Calculated properties

* ε-MoO3: r²SCAN unit cell volume (8 atoms) 103.9 Å³, volume per atom 12.99 Å³